HSE06 run on baddeleyite (O2Zr), Hf_Zr-C_O associate finished: metastable (5+/4+) CTL above the VBM = 1.94 eV, metastable (5+/4+) CTL below the CBM = 3.27 eV, metastable (3+/2+) CTL above the VBM = 3.01 eV, metastable (3+/2+) CTL below the CBM = 2.20 eV, metastable (2+/+) CTL above the VBM = 2.88 eV, metastable (2+/+) CTL below the CBM = 2.33 eV
HSE06 run on hexagonal La2O3, v_La-N_O associate (remark: the host may rearrange around N_O–v_La(0)) finished: metastable (0/−) CTL above the VBM = 2.73 eV, metastable (0/−) CTL below the CBM = 2.57 eV
r²SCAN run on 4H-CSi [P63mc], N_i-Cl_C associate finished: metastable (+/0) CTL above the VBM = 1.15 eV
r²SCAN run on sphalerite (SZn), v_Zn-Al_Zn associate (remark: the host may rearrange around Al_Zn–v_Zn(+1)) finished: metastable (+/0) CTL above the VBM = -0.01 eV
HSE06 run on polar orthorhombic HfO2 [Pca21], O_i-Ti_Hf associate (remark: Ti_Hf–O_i(-6) may not be converged) finished: metastable (5−/6−) CTL above the VBM = 5.80 eV, metastable (5−/6−) CTL below the CBM = 0.29 eV
r²SCAN run on cubic Y2O3 [Ia-3], Ge on Y's site next to a vacancy of Y (remark: the host may rearrange around Ge_Y–v_Y(0)) finished: metastable (0/−) CTL above the VBM = 1.04 eV
HSE06 run on InP, v_In-Zn_In associate (remark: Zn_In–v_In can rearrange into a lower defect) finished: metastable (−/2−) CTL above the VBM = 0.93 eV, metastable (−/2−) CTL below the CBM = 0.43 eV, metastable (2−/3−) CTL above the VBM = 1.03 eV, metastable (2−/3−) CTL below the CBM = 0.32 eV
r²SCAN run on beta-Ga2O3 [C2/m], H_i-N_O associate finished: metastable (4+/3+) CTL above the VBM = -0.44 eV, metastable (2+/+) CTL above the VBM = 0.29 eV, metastable (+/0) CTL above the VBM = 0.20 eV
HSE06 run on rutile O2Sn [P42/mnm], Ga_Sn-Al_Sn associate (remark: the host may rearrange around Al_Sn–Ga_Sn(+1); a lower state of Al_Sn–Ga_Sn(+1) may be missing; the host may rearrange around Al_Sn–Ga_Sn(0)) finished: metastable (+/0) CTL above the VBM = 1.06 eV, metastable (+/0) CTL below the CBM = 1.78 eV